Calculated properties

| Formula | Symmetry | Case | Theory | Remark | Result |
|---|---|---|---|---|---|
| Zn3Cs2S4 | No. 72 | free holes | r²SCAN + SOC | - | maximum PF/τ at room temperature 10 ×10¹⁰ W/(m K² s) |
| Ag(111) (Fm-3m)/Hf5Si3(0001) (P63/mcm) junction | - | - | r²SCAN+rVV10 | - | interface separation energy 2.71 J m-2; shortest interatomic distance across the interface 2.52 Å; Φ(Ag) − Φ(Hf5Si3) 1.28 eV |
| AuGe12Si16P3 | No. 1 | - | hybrid DFT (HSE06) | - | calculated smallest direct band-gap energy Eg,dir 0.64 eV; calculated SOC-corrected band gap 0.43 eV; calculated spin-orbit-corrected direct band-gap energy 0.60 eV |
| N2H8ZnF4 | No. 14 | - | r²SCAN + SOC | - | valence-band spin splitting 0.00 meV; spin-splitting coefficient αVB 0.00 eV Å; conduction-electron spin splitting 0.00 meV; spin-splitting parameter α of the conduction band 0.00 eV Å |
| C4H12Br4CuN2 | No. 15 | 9 GPa | HSE06+D3 | without LO-TO splitting | highest-frequency Γ mode without LO–TO splitting 3289 cm^-1 |
| Nb12Al3Sb | Pmmm | - | DFT (r2SCAN) | - | volume-normalised absorption cross-section of a small spherical particle in water over 400–700 nm 11 μm²/μm³; volume-normalised absorption cross-section of a small spherical particle in water over 700–1350 nm 4.4 μm²/μm³ |
| (001) UCaBa2O6 surface | No. 14 | top layer O, then 2 Ba, from the bulk band edges | hybrid DFT (HSE06) | - | conduction band minimum below the vacuum level 0.78 eV |
| Ba2ZnSbP | P21/m | at 300 K | r²SCAN+rVV10 | - | median vg of heat-carrying phonons along the direction of lowest κ 1.1 km/s; median phonon lifetime (heat-carrying modes, minimum-κ direction) 12 ps |
| Sr2WO5 | C2/c | - | hybrid DFT (HSE06) | - | cell parameter a 11.38 Å; cell parameter along the b axis 5.699 Å; length of lattice vector c 7.707 Å; density ρ 6.200 g/cm3; average nearest-neighbor distance 2.044 Å; angle β between the conventional lattice vectors a and c 109.7 deg |
| UNa3O4 | No. 139 | - | r²SCAN+U shifted to the HSE06 gap | - | ordinary refractive index at 589 nm 1.82; index of refraction for c-polarized light (589 nm) 1.92 |
| LuTaS4 | C2/c | +1% uniaxial strain along [001] | hybrid DFT (HSE06) | without LO-TO splitting | highest-frequency Γ mode without LO–TO splitting 442 cm^-1 |
| Ba3NiIr2O9 | P63/mmc | double counting: following, kelvin: 600 | r²SCAN+DMFT at 600 K, paramagnetic | - | energy gap from paramagnetic DMFT 0.0 eV; largest persistent on-site moment along one axis in the paramagnetic DMFT solution 1.80 μB; max. local √⟨m_z²⟩ (DMFT) 1.86 μB |
| HfSe2 on WSSe | - | - | r²SCAN+rVV10 with HSE06 band edges | this method failed a lab check: barrier for holes | valence band offset Ev(WSSe) − Ev(HfSe2) 0.629 eV |
| WNb2Ta2Ti4 | No. 2 | - | DFT (r2SCAN) | - | B0 157 GPa |
| ZnCuTiHf | No. 216 | - | DFT (r2SCAN) | - | net spin moment 0.00 μB/atom |
| Cu3CoTi4 | No. 107 | -0.8% biaxial strain parallel to (001) | hybrid DFT (HSE06) | - | DOS near EF (about ±0.2 eV) 0.510 states/eV per atom; strain energy 0.659 meV per atom; average in-plane normal stress (+ tensile, − compressive) -1.097 GPa |